We ran r²SCAN+rVV10 on amorphous 49.6ZnO-22.6Ga2O3-17.3In2O3-10.5Al2O3 (mol%) (remark: a learned potential made the glass) and found that its phonon entropy at 300 K is 2.49 k_B per atom and its zero-point energy is 67.5 meV/atom. When Ba2Pd6GeTe (C2/m, #12) is calculated with r2SCAN, the E above hull is 114 meV/atom, the crystal binding energy relative to isolated atoms is 4.17 eV atom⁻¹, the density of states at the Fermi energy is 0.33 per eV per atom, the band value of the electronic specific heat coefficient is 7.8 mJ/(mol K²), the D_calc is 8.04 g cm⁻³ and the heat of formation with spin-orbit effects included is -0.685 eV atom⁻¹. We ran PBEsol+DMFT on a sheet of NbFeS5 (P21/m) (1 layer) and found that its coefficient of the T-linear term in the electronic heat capacity is 23.625 mJ/(mol K²). When CaY2Se4 (Imma, #74) is calculated with r²SCAN+rVV10, the heat capacity at constant volume (50 K) is 58.1 J/(mol K), the heat capacity at constant volume (100 K) is 122.5 J/(mol K), the heat capacity at constant volume (200 K) is 158.2 J/(mol K), the heat capacity at constant volume (298 K) is 167.3 J/(mol K), the heat capacity at constant volume (600 K) is 172.9 J/(mol K) and the heat capacity at constant volume (1000 K) is 173.6 J/(mol K). We ran r2SCAN on L12 Ni3Sn and found that its heat capacity at constant volume (50 K) is 21.6 J/(mol K), its heat capacity at constant volume (100 K) is 60.0 J/(mol K), its heat capacity at constant volume (200 K) is 86.8 J/(mol K), its heat capacity at constant volume (298 K) is 93.6 J/(mol K), its heat capacity at constant volume (600 K) is 98.0 J/(mol K) and its heat capacity at constant volume (1000 K) is 99.2 J/(mol K). Measurements on Ni3Sn (P63/mmc) find a heat capacity of 23.821 cal/(mol K) (298 K). We ran r2SCAN on Er5Mg24 (I-43m) and found that its E above hull is 0.0 meV/atom, its density of states at the Fermi energy is 0.60 per eV per atom, its band value of the electronic specific heat coefficient is 41.2 mJ/(mol K²) and its D_calc is 3.37 g cm⁻³. When KMoCl6 (R-3, #148) is calculated with PBEsol+DMFT, the coefficient of the T-linear term in the electronic heat capacity is 64.192 mJ/(mol K²). We ran PBEsol+DMFT on CaNi2InZn2 (P-3m1, #164) and found that its coefficient of the T-linear term in the electronic heat capacity is 7.212 mJ/(mol K²). When full-Heusler LuNi2Sn is calculated with r2SCAN, the E above hull is 40 meV/atom, the crystal binding energy relative to isolated atoms is 4.70 eV atom⁻¹, the density of states at the Fermi energy is 0.59 per eV per atom, the band value of the electronic specific heat coefficient is 5.56 mJ/(mol K²), the D_calc is 10.7 g cm⁻³ and the heat of formation with spin-orbit effects included is -0.482 eV atom⁻¹. When TiNiCuAl (F-43m, #216) is calculated with PBEsol+DMFT, the coefficient of the T-linear term in the electronic heat capacity is 5.496 mJ/(mol K²). We ran r2SCAN on BaAuGe (P2_13, #198) and found that its E above hull is 32 meV/atom, its crystal binding energy relative to isolated atoms is 3.84 eV atom⁻¹, its density of states at the Fermi energy is 0.29 per eV per atom, its band value of the electronic specific heat coefficient is 2.04 mJ/(mol K²), its D_calc is 8.08 g cm⁻³ and its heat of formation with spin-orbit effects included is -0.740 eV atom⁻¹. We ran r2SCAN on BaMgAg2Au (Imm2, #44) and found that its E above hull is 61 meV/atom, its crystal binding energy relative to isolated atoms is 2.96 eV atom⁻¹, its density of states at the Fermi energy is 0.48 per eV per atom, its band value of the electronic specific heat coefficient is 5.60 mJ/(mol K²), its D_calc is 7.66 g cm⁻³ and its heat of formation with spin-orbit effects included is -0.376 eV atom⁻¹. When Ta2NiS4 (P-3m1, #164) is calculated with PBEsol+DMFT, the coefficient of the T-linear term in the electronic heat capacity is 21.826 mJ/(mol K²). We ran PET-OMAD-S (machine-learned potential) on gamma TiAl and found that its minimum optical phonon frequency ω_min at the Γ point (imaginary modes negative) is 267.8 cm⁻¹, its average linear thermal expansion coefficient at 300 K is 10.40 ppm/K, its average Grüneisen parameter at 300 K is 1.407, its heat capacity at constant pressure (300 K) is 45.20 J/(mol K) and its S_298.15 is 48.24 J/(mol K). As measured, TiAl (δ) has a standard entropy of 52.3 J/(mol K) (298 K). As measured, TiAl (γ, P4/mmm) has a linear thermal expansion coefficient of 11 10⁻⁶/K (polycrystal, 300 K). We ran r2SCAN on V2FeB2 (Immm, #71) and found that its E above hull is 126 meV/atom, its crystal binding energy relative to isolated atoms is 5.89 eV atom⁻¹, its density of states at the Fermi energy is 0.43 per eV per atom, its band value of the electronic specific heat coefficient is 5.10 mJ/(mol K²) and its D_calc is 6.33 g cm⁻³. We ran r2SCAN on LaMgPd (P-62m) and found that its E above hull is 0.0 meV/atom, its crystal binding energy relative to isolated atoms is 3.91 eV atom⁻¹, its density of states at the Fermi energy is 0.72 per eV per atom, its band value of the electronic specific heat coefficient is 5.10 mJ/(mol K²) and its D_calc is 6.21 g cm⁻³.